Calculated properties

EuAg2GeSi [I4mm] by MS-PBEl -> volume of the conventional unit cell 197.4 Å³, number of formula units Z 2, volume per atom 19.74 Å³
silicon tetrafluoride [I-43m] by LDA -> volume of the conventional unit cell 134.5 Å³, number of formula units Z 2, volume per atom 13.45 Å³
ordered Mg0.5Cd0.5Te [P-4m2] by MACE-MPA-0+D3(BJ) (machine-learned potential) -> volume of the conventional unit cell (4 atoms) 136.6 Å³
CsCl-type HfOs by PBEsol -> volume of the conventional unit cell 33.40 Å³, number of atoms in the cell 2